Simulation summary

Formula, Symmetry, Functional, Result
lutetium monosilicide (LuSi), "Cmcm, No. 63", "PET-OMat (a learned potential that was trained on PBE), at its own relaxed structure and not DFT's", unit cell volume (Z = 4) 162.1 Å³; volume per atom 20.26 Å³
SrPbSO6, P312, SevenNet-l3i5+D3(BJ) (machine-learned potential), unit cell volume (9 atoms) 121.7 Å³; volume per atom 13.52 Å³
tetragonal tungstia, "P4/nmm, No. 129", r2SCAN0, unit cell volume 109.4 Å³; number of atoms in the cell 8; volume per atom 13.67 Å³
Ir3Sb3Te8, "Cmcm, No. 63", r²SCAN, unit cell volume 1727 Å³; number of atoms in the cell 56
Tl4HgP4Te, "R3m, No. 160", r²SCAN, "unit cell volume (hexagonal axes, 30 atoms) 873.1 Å³"
CuV4AlTe8, P-42m, PET-OMat-S (machine-learned potential), unit cell volume 435.6 Å³; number of atoms in the cell 14; volume per atom 31.12 Å³
Pt2TiS5Se, "Cm, No. 8", r2SCAN+D3(BJ), unit cell volume 348.6 Å³; number of atoms in the cell 18
Zr8Rh9Sb9 (zirconium rhodium antimonide), "I-4m2, No. 119", r²SCAN, unit cell volume 1115 Å³; number of formula units Z 2; volume per atom 21.45 Å³
Rb2KYBr6, P21/c, r2SCAN+rVV10, unit cell volume (20 atoms) 730.0 Å³
Y6Sb2AsSe3, C2/m, r2SCAN+rVV10, unit cell volume 618.7 Å³; number of formula units Z 2
Rb2HPO3, Pnma, r²SCAN, unit cell volume 505.1 Å³; number of atoms in the cell 28
intermetallic BaZn3Al, "I4mm, No. 107", r2SCAN+rVV10, unit cell volume (Z = 2) 220.3 Å³
intermetallic Sr2RuGa, "R3m, No. 160", r2SCAN+rVV10, unit cell volume (hexagonal axes) 389.5 Å³; number of formula units Z 3; volume per atom 32.46 Å³
MnCoPd2Ni8, I4mm, r2SCAN+rVV10, unit cell volume (24 atoms) 276.0 Å³
La2VAlO6 (lanthanum vanadium aluminum oxide), "P4/mmm, No. 123", MACE-MPA-0 (machine-learned potential), unit cell volume (10 atoms) 117.3 Å³
kesterite SnZnAgCuS4, -, r²SCAN, unit cell volume (Z = 2) 340.9 Å³; volume per atom 21.31 Å³
ZnCd2SeTe2, "C222, No. 21", optB88-vdW, unit cell volume (Z = 2) 339.1 Å³
RhCuAl4, P4/mmm, GGA-PBEsol, unit cell volume 98.09 Å³; number of atoms in the cell 6
ordered Sn0.5Ge0.5O2, "C2, No. 5", GGA-PBE, unit cell volume (24 atoms) 493.1 Å³; volume per atom 20.55 Å³
K2CeCuCl8 (potassium cerium copper chloride), "P-1, No. 2", r2SCAN+U+rVV10, unit cell volume 337.1 Å³; number of formula units Z 1
intermetallic VW, "Fd-3m, No. 227", HSE06, unit cell volume (Z = 8) 231.1 Å³; volume per atom 14.44 Å³
Ca2RhIrO6 (calcium rhodium iridium oxide), "P21/c, No. 14", r²SCAN, unit cell volume (Z = 2) 227.4 Å³
CaHgGe (calcium mercury germanide), "P63mc, No. 186", PET-MAD-S 1.6 (machine-learned potential), unit cell volume 139.9 Å³; number of formula units Z 2; volume per atom 23.32 Å³
Sc3Zr, Pmm2, PET-OMAD-S (machine-learned potential), unit cell volume (4 atoms) 92.25 Å³